First-principles data

Crystal, Space group, Method, Result
Pt2Mo-type VNi2, -, PET-OMAD-S (machine-learned potential), unit cell volume 65.87 Å³; number of formula units Z 2
α-Ti3C2Si, -, PET-OMAD-S (machine-learned potential), unit cell volume (12 atoms) 140.9 Å³
ZnHg2STe2, No. 156, r²SCAN, unit cell volume (Z = 1) 179.3 Å³
WMoN, R3m, DFT-LDA, unit cell volume (hexagonal axes) 105.3 Å³; number of atoms in the cell 9; volume per atom 11.70 Å³
SnB2VO6, No. 148, HSE, unit cell volume (hexagonal axes) 328.4 Å³; number of formula units Z 3
Si2SeS3, No. 14, r²SCAN, unit cell volume (48 atoms) 1294 Å³; volume per atom 26.95 Å³
MgSb2O6, No. 136, MACE-MPA-0 (machine-learned potential), unit cell volume 207.8 Å³; number of formula units Z 2
Cs4Mg7Ge6Sb10, R3c, r2SCAN+rVV10, "unit cell volume (hexagonal axes, 162 atoms) 5085 Å³; volume per atom 31.39 Å³"
dhcp Pd, P63/mmc, GGA-PBE, unit cell volume 61.62 Å³; number of atoms in the cell 4
Ca12SnSi3O4, Pm, GGA-PBEsol, unit cell volume 413.3 Å³; number of formula units Z 1; volume per atom 20.66 Å³
HfMoN2, No. 187, r²SCAN, unit cell volume 43.70 Å³; number of atoms in the cell 4
Al2NP, No. 160, PET-OMAD-S (machine-learned potential), unit cell volume (hexagonal axes) 179.3 Å³; number of atoms in the cell 12
InAl4PAs4, R3m, PET-OMAD-S (machine-learned potential), unit cell volume (hexagonal axes) 700.9 Å³; number of formula units Z 3
Ir2VO6, P42/mnm, r²SCAN, unit cell volume (Z = 2) 186.7 Å³; volume per atom 10.37 Å³
ZrFeH2, No. 65, PET-OMat-S (machine-learned potential), unit cell volume (16 atoms) 143.5 Å³
Ca4BiBr5, No. 65, r2SCAN+rVV10, unit cell volume (20 atoms) 657.6 Å³; volume per atom 32.88 Å³
RuNi2Al3, No. 164, GGA-PBEsol, unit cell volume (Z = 1) 73.58 Å³
Zr4Al2S, I-42d, r²SCAN, unit cell volume 551.6 Å³; number of formula units Z 4
LaAgSi, I41md, r²SCAN, unit cell volume (12 atoms) 286.2 Å³
La2PtGe2, No. 92, r²SCAN, unit cell volume (40 atoms) 995.2 Å³; volume per atom 24.88 Å³
Pb5Se4Te, No. 160, r²SCAN, unit cell volume (hexagonal axes) 1187 Å³; number of formula units Z 3
Ga4AlN2As3, R3m, GGA-PBEsol, unit cell volume (hexagonal axes) 529.4 Å³; number of atoms in the cell 30; volume per atom 17.65 Å³
Cs2Ga2As2O, No. 12, r²SCAN, unit cell volume 375.4 Å³; number of formula units Z 2; volume per atom 26.82 Å³
TiRh4Zn2Ge, No. 107, GGA-PBEsol, unit cell volume (32 atoms) 430.4 Å³
HfPt2Se5Te, No. 8, rVV10, unit cell volume 450.8 Å³; number of atoms in the cell 18
CdHgZn4S2Te4, No. 21, HSE, unit cell volume (24 atoms) 662.9 Å³
A15 Mo3Al, No. 223, r2SCAN+rVV10, unit cell volume (8 atoms) 120.2 Å³; volume per atom 15.03 Å³
delta-YH2, -, r2SCAN+D3, unit cell volume 138.7 Å³; number of formula units Z 4; volume per atom 11.56 Å³
Bi7As9O24, No. 1, r²SCAN, unit cell volume 632.4 Å³; number of atoms in the cell 40
Ca2Pd6Sb3, No. 189, r²SCAN, unit cell volume (11 atoms) 230.7 Å³
Sn2GeC, Pmm2, GGA-PBEsol, unit cell volume (4 atoms) 84.15 Å³
Pd4S, P-421c, r²SCAN, unit cell volume (10 atoms) 150.4 Å³; volume per atom 15.04 Å³